Calculated properties

[hybrid DFT (HSE06)] amorphous Sr49Si41Y10 oxide (remark: a learned potential made the glass): theoretical energy gap including band tails = 5.400 eV